First-principles data

* In3Ga2P4Sb (No. 8), strained +2.25% in shear between [100] and [010]: hybrid DFT (HSE06) lowest zone-centre optic mode frequency (negative when imaginary) 60.70 cm⁻¹
* Ni4SnSiO8 (No. 216): SevenNet-l3i5 (machine-learned potential) lowest zone-centre optic mode frequency (negative when imaginary) 121.2 cm⁻¹
* CdPbAs2 (No. 115): DFT (r2SCAN) (remark: metallic, and in good metals electrons carry most of the heat; the lattice part leaves out scattering by electrons, so may be too high) lowest zone-centre optic mode frequency (negative when imaginary) 37.14 cm⁻¹, average lattice thermal conductivity at 300 K 9.924 W/(m K), lattice contribution to the thermal conductivity normal to the c axis at 300 K 10.26 W/(m K), lattice contribution to the c-axis thermal conductivity at 300 K 9.246 W/(m K), average κL at 300 K (isotopically pure) 10.07 W/(m K)
* MnP-type NiGe, biaxially strained by -3% in the (001) plane: DFT (r2SCAN) lowest zone-centre optic mode frequency (negative when imaginary) 105.4 cm⁻¹